First-principles data

* YAgSn2Se4 (P2/m): r2SCAN + spin-orbit coupling (remark: The undoped crystal's own electrons and holes change the coefficient by 10 μV/K or more up to 10¹⁸ per cm³ at 600 K and up to 10¹⁹ at 900 K, and the second set's often at heavier doping and lower temperature too. Those values hang on the gap, and on giving electrons and holes the same relaxation time. r2SCAN usually makes a gap too narrow. HSE06 gives these bands a gap of 0.90 eV) undoped Seebeck coefficient (best conducting, 300 K) -416 μV/K, undoped Seebeck coefficient (best conducting, 600 K) -205 μV/K, undoped Seebeck coefficient (best conducting, 900 K) -139 μV/K, undoped Seebeck coefficient (second, 600 K) 495 μV/K, undoped Seebeck coefficient (second, 900 K) 352 μV/K, undoped Seebeck coefficient (third, 300 K) 588 μV/K
* orthorhombic ordered Ba₁.₅Ca₀.₅Si (#72), holmium at the calcium position: r2SCAN with HSE06 band edges (remark: further charges may be stable; 4f levels left out) transition level above valence band (+1/0) 0.34 eV, transition level below conduction band (+1/0) 0.00 eV
* orthorhombic YB₂ (#63): HSE12+SOC density of states within about 0.2 eV of the Fermi level 0.248 states/eV per atom
* orthorhombic RuNb₂O₆ (#60): DFT (r2SCAN) energy of formation -2.4 eV per atom
* hexagonal V₂AlC(0001)/tetragonal MgGeAs₂(001) stack: r2SCAN+rVV10 (remark: this method failed a lab check: work of separation) work of separation 3.23 J/m²
* ZrZn4 (Fm-3m): DFT (r2SCAN) field gradient Vzz (Zr) 3.79 ×10²¹ V/m², field gradient's asymmetry (Zr) 0.00, quadrupole coupling size (Zr) 16.1 MHz, highest NQR line (Zr) 4.84 MHz
* monoclinic Na₃DyCl₆ (#14): r2SCAN+rVV10 (remark: 4f levels left out) energy above hull 7 meV/atom, density 3.04 g/cm³
* monoclinic Cu₂HfTe₃ (#12), electrons: r2SCAN + spin-orbit coupling (remark: The undoped crystal's own electrons and holes change the coefficient by 10 μV/K or more up to 10¹⁹ per cm³ at 300 K, up to 10²⁰ at 600 K and up to 10²⁰ at 900 K, and the second set's often at heavier doping and lower temperature too. Those values, of which some even have their sign reversed, hang on the gap, and on giving electrons and holes the same relaxation time. r2SCAN usually makes a gap too narrow. HSE06 gives these bands a gap of 0.41 eV) Seebeck coefficient at 300 K (doping 1e+19 per cm³) -270 μV/K, Seebeck coefficient at 300 K (doping 1e+20 per cm³) -142 μV/K
* orthorhombic TiSi₂C₃ (#44): DFT (r2SCAN) lowest optical phonon at the zone centre (negative if imaginary) 227.3 cm⁻¹
* monoclinic Mn₃OF₈ (#9): r2SCAN+U Curie temperature 129 K, mean field temperature 215 K, Curie Weiss temperature 210 K, magnon bandwidth 59 meV, spin wave stiffness 48 meV Å², exchange stiffness 1.5 pJ/m
* Rb6VP4 (P63mc): r2SCAN+rVV10 states at the Fermi level per eV per atom of its element (V 3d) 0.041, states at the Fermi level per eV per atom of its element (P 3p) 2.27
* Ba3Br2F4 (I4/mmm): DFT (r2SCAN) hole mass (in the ab plane) 1.6 m_e
* orthorhombic LiGaGe₂N₄ (#31): DFT (r2SCAN) lattice thermal conductivity in its best direction at 300 K by the Boltzmann equation in r2SCAN 75.02 W/(m K), rise in the lattice thermal conductivity in r2SCAN at 300 K with one isotope of each element 10.9 %
* anorthite (CaAl₂Si₂O₈) (#2), lanthanum at the calcium position, site 2i at 0.19 0.08 0.08, in the growth that favours it most: r2SCAN with HSE06 band edges (remark: further charges may be stable) formation energy with Fermi level in mid gap -0.76 eV
* garnet-type Co₃Al₂Si₃O₁₂: r2SCAN+U field gradient Vzz (Co) -2.61 ×10²¹ V/m², field gradient's asymmetry (Co) 0.12, quadrupole coupling size (Co) 26.5 MHz, highest NQR line (Co) 5.67 MHz, field gradient Vzz (Al) 0.27 ×10²¹ V/m², field gradient's asymmetry (Al) 0.00
* Zr2MnPt3Si4 (P-4m2): r2SCAN + spin-orbit coupling orbital moments (spins along a, Zr) -0.003 μB, orbital moments (spins along a, Mn) 0.051 μB
* Sc8Ge3Te4Se (R-3m): DFT (r2SCAN) nearest neighbours (Sc–Ge) 2.70 Å, nearest neighbours (Sc–Se) 2.78 Å, nearest neighbours (Sc–Te) 2.94 Å
* orthorhombic Na₂TiCl₄ (#55): r2SCAN+U elastic constant (C44) 16.4 GPa, elastic constant (C55) 10.5 GPa, elastic constant (C66) 14.1 GPa
* tetragonal PrOI (#129): hybrid DFT (HSE06) electronic permittivity 4.38, refractive index 2.09, birefringence 0.143, reflectance below the gap 0.125, electronic polarisability 9.81 Å³ per formula unit
* hexagonal TlTaSi₃O₉ (#188): r2SCAN + spin-orbit coupling valence spin splitting 14 meV, conduction spin splitting 32 meV
* monoclinic Mg₂Sn₂As₃P (#5), chromium at the tin position: r2SCAN+rVV10 with HSE06 band edges transition level above valence band (+1/0) 0.04 eV, transition level below conduction band (+1/0) 1.45 eV, transition level above valence band (0/-1) 1.04 eV, transition level below conduction band (0/-1) 0.44 eV
* zinc-blende CdS (F-43m), (211) surface: r2SCAN+rVV10 surface energy 0.8 J/m²
* hexagonal PrAgPb (#186), electrons: r2SCAN + spin-orbit coupling (remark: The undoped crystal's own electrons and holes change the coefficient by 10 μV/K or more up to 10²¹ per cm³ at 300 K, up to 10²¹ at 600 K and up to 10²¹ at 900 K, and the second set's often at heavier doping and lower temperature too. Those values hang on the overlap, and on giving electrons and holes the same relaxation time. r2SCAN can close a real gap. In the DFT code and without spin-orbit coupling, HSE06 gives these bands no gap) Seebeck coefficient at 900 K (doping 1e+18 per cm³) -34 μV/K, Seebeck coefficient at 900 K (doping 1e+19 per cm³) -34 μV/K, Seebeck coefficient at 900 K (doping 1e+20 per cm³) -39 μV/K, Seebeck coefficient at 900 K (doping 1e+21 per cm³) -56 μV/K
* Hf2TiPt4Sb4 (I-42m): r2SCAN + spin-orbit coupling (remark: The undoped crystal's own electrons and holes change the coefficient by 10 μV/K or more up to 10¹⁸ per cm³ at 900 K, and the second set's often at heavier doping and lower temperature too. Those values hang on the gap, and on giving electrons and holes the same relaxation time. HSE06 gives these bands a gap of 1.19 eV) undoped Seebeck coefficient (a, 600 K) 77 μV/K, undoped Seebeck coefficient (a, 900 K) 100 μV/K, undoped Seebeck coefficient (c, 600 K) -27 μV/K, undoped Seebeck coefficient (c, 900 K) 178 μV/K
* Ti4MnIr5 (P4/mmm): r2SCAN + spin-orbit coupling magnetic anisotropy constant -6.08 MJ/m³, magnetic anisotropy energy -5.6 meV per magnetic atom, spin magnetisation 0.40 T
* WMoS4 (Cmm2): r2SCAN+rVV10 gap slope with pressure -105 meV/GPa, theoretical gap slope with log volume 3.86 eV, theoretical least direct gap slope with log volume -0.13 eV, hydrostatic bulk modulus 36.8 GPa
* cubic Mg₂Sc₆N (#225): PET-OMAD-S (machine-learned potential) (remark: without LO-TO splitting) top optical phonon 438 cm⁻¹
* triclinic VP₂S₆ (#1), at 600 K: r2SCAN+rVV10 median speed (heat carriers along the worst direction) 1.9 km/s, median lifetime (heat carriers along the worst direction) 15 ps
* Mg3CdZn4S8 (Cm), Cu substituting for Mg (site 2 of 3), 1 in 6: DFT (r2SCAN) net spin moment of the cell 0.936 μB, largest spin moment on one atom 0.401 μB
* hexagonal Sc₂Ni₃Zn (#194): DFT (r2SCAN) theoretical band gap 0.0 eV
* orthorhombic Sc₂TiNi₄Ge₄ (#71): DFT (r2SCAN) nearest neighbours (Ni–Ge) 2.36 Å, nearest neighbours (Ti–Ge) 2.70 Å, nearest neighbours (Sc–Ni) 2.79 Å
* HgZn4SSe4 (R3m): DFT (r2SCAN) lowest optical phonon at the zone centre (negative if imaginary) 21.85 cm⁻¹